Simulation summary

crystal  symmetry  system  method  largest spin moment on one atom [μB]
tetragonal KCeTiO4  No. 129  -  DFT (PBEsol)  0.682
orthorhombic Fe2CoNiB4  No. 26  2 + 2 superlattice  DFT (PBEsol)  0.738